Simulation summary

According to r2SCAN, SnGeC$_2$ in Amm2, No. 38 has a GeC–SnC mixing energy (Cmmm endmembers as reference) of 49.18 meV atom⁻¹.